{"formula": "GaSi5", "sg": "P-6m2", "xc": "HSE06", "remark": "doubtful: it includes the strain energy of another functional's geometry", "ΔH_f [eV/atom]": 0.57}
{"formula": "monoclinic Ag2ZnPdF6", "sg": "P21/c, monoclinic", "xc": "r²SCAN shifted to the HSE06 gap", "direct absorption edge (α = 1 μm⁻¹) [eV]": 3.32, "calculated excess of the optical onset over the energy gap [eV]": 0.05, "direct absorption edge (α = 10 μm⁻¹) [eV]": 3.40, "589 nm absorption coefficient due to k-conserving transitions [per μm]": 0.00, "photovoltaic efficiency limit of a 0.5 μm film from direct optical transitions [%]": 2.1}
{"formula": "monoclinic Mg6S5Te", "sg": "Cm, monoclinic", "xc": "HSE06", "calculated bandgap [eV]": 2.67}
{"formula": "trigonal Pb3Hf2SnO9", "sg": "P3m1, trigonal", "case": "point defect Au_Pb (site 3 of 3), 1/9 substitution", "xc": "optPBE-vdW", "remark": "doubtful: it includes the strain energy of another functional's geometry", "energy of substitution [eV]": 4.28}
{"formula": "tetragonal Ni7Sn2SiP2", "sg": "I4/mmm, tetragonal", "case": "119Sn Mössbauer spectrum", "xc": "r2SCAN", "isomer shift at Sn nuclei (CaSnO3 or SnO2 standard) [mm/s]": 2.11, "Mössbauer quadrupole splitting of tin [mm/s]": -0.64, "principal component of the electric field gradient at the tin site [×10²¹ V/m²]": 7.72, "electric field gradient asymmetry η at the tin nucleus": 0.00}
{"formula": "Nd2Co2Al", "sg": "Immm", "xc": "r2SCAN", "molecular-field ordering temperature without the contribution of the 4f moments [K]": 775, "Curie-Weiss temperature Θ_CW (4f moments not included) [K]": 775, "magnon bandwidth W [meV]": 653}
{"formula": "monoclinic Ba4Sr2Au", "sg": "C2/m, monoclinic", "xc": "r2SCAN", "rms electron group velocity at E_F [×10⁵ m/s]": 2.76, "largest principal plasma frequency [eV]": 1.95}
{"formula": "LaRhGe", "case": "(11-20) film, slab thickness of about 8 Å, indexed in the ordered cell, Ge atoms nearest the surface replaced with Pb", "xc": "PBEsol", "E_vac − E_F [eV]": 3.95}